{"compound": "RhSi(100)/MgO(100)", "method": "r2SCAN+rVV10", "shortest distance across [Å]": 1.82, "interface dipole [eV]": 1.99}
{"compound": "Al(111)/ZnCO3(10-14)", "method": "r2SCAN+rVV10", "shortest distance across [Å]": 1.95, "interface dipole [eV]": -0.216}
{"compound": "Cu(111)/Lu2Si2O7(110)", "method": "r2SCAN+rVV10", "shortest distance across [Å]": 2.10, "interface dipole [eV]": 0.948}
{"compound": "P-3m1 Ti2O(0001) on R-3c Ga2O3(0001)", "method": "r2SCAN+rVV10", "shortest distance across [Å]": 2.12, "interface dipole [eV]": 1.23}
{"compound": "Cu3Sn(001)/CuInS2(101)", "method": "r2SCAN+rVV10", "shortest distance across [Å]": 2.44, "interface dipole [eV]": -0.509}
{"compound": "Cr(100)/cubic GeTe(100)", "method": "r2SCAN+rVV10", "shortest distance across [Å]": 2.65, "interface dipole [eV]": -0.43}
{"compound": "I41md NbAs(001) on F-43m InP(110)", "method": "r2SCAN+rVV10", "shortest distance across [Å]": 2.53}
{"compound": "CdCl2(0001)/Si(111), fit 2", "method": "r2SCAN+rVV10", "shortest distance across [Å]": 2.27}
{"compound": "MnIr(110)/CdP2(100)", "method": "r2SCAN+rVV10", "shortest distance across [Å]": 2.33, "interface dipole [eV]": 0.93}
{"compound": "ZrPtGe(001)/CdTe(100)", "method": "r2SCAN+rVV10", "shortest distance across [Å]": 2.59, "interface dipole [eV]": -1.16}
{"compound": "hexagonal NbN(10-11)/cubic ZnS(110)", "method": "r2SCAN+rVV10", "shortest distance across [Å]": 2.38, "interface dipole [eV]": -0.893}
{"compound": "NbPd3(001)/Cu2ZnGeSe4(001)", "method": "r2SCAN+rVV10", "shortest distance across [Å]": 2.55, "interface dipole [eV]": 0.02}